RhIr3 in I4/mmm by DFT-r2SCAN => atomic volume 14.1 A^3/atom
Al2TeSe2 in P1 by PET-OMat-S (machine-learned potential) => atomic volume 28.6 A^3/atom
C10H12IN5O3 in P21 by r²SCAN+rVV10 => atomic volume 9.4 A^3/atom
V2IrCu in P4/mmm by SG4 => atomic volume 13.0 A^3/atom